DFT results

PBE0 gives K8Li8Pb7TaF48 (space group No. 5) a volume of the unit cell (Z = 2) of 2436 Å³ and a volume per atom of 16.92 Å³.
PET-OMat-S (machine-learned potential) predicts that Sr2NiTeO6 (space group No. 87) (remark: not the ground state) has a conventional cell volume (20 atoms) of 256.9 Å³.
r2SCAN+rVV10 predicts that ZnRh2Te4 (space group No. 227) has a volume of the unit cell of 1392 Å³ and a number of formula units Z of 8.
DFT-PBEsol gives TaPt7 (space group No. 139) a cell volume V of 243.7 Å³ and a number of atoms in the cell of 16.
DFT-PBEsol predicts that ZnHg7Se4Te4 (space group No. 156) has a unit-cell volume (16 atoms) of 494.2 Å³ and a volume per atom of 30.89 Å³.
BEEF-vdW gives NbS2Cl2 (space group No. 12) a volume of the conventional unit cell of 477.4 Å³ and a number of atoms in the cell of 20.
r2SCAN+U predicts that Cd2OS (space group No. 33) has a unit cell volume of 324.2 Å³, a number of formula units Z of 4 and a volume per atom of 20.26 Å³.
PET-OMAD-S (machine-learned potential) predicts that Ge8SnSi (space group No. 8) has a volume of the unit cell of 470.1 Å³ and a number of formula units Z of 2.
SevenNet-l3i5 (machine-learned potential) gives NbMoC2 (space group No. 189) a unit cell volume (12 atoms) of 132.1 Å³ and a volume per atom of 11.01 Å³.
r2SCAN+rVV10 gives CsPdTlP2 (space group No. 63) a conventional cell volume (Z = 4) of 546.8 Å³ and a volume per atom of 27.34 Å³.
DFT-r2SCAN predicts that NaBeN (space group No. 194) has a conventional cell volume (Z = 2) of 59.40 Å³.
MACE-MPA-0 (machine-learned potential) predicts that HfSn2SiO8 (space group Pm) has a unit cell volume of 136.9 Å³ and a number of atoms in the cell of 12.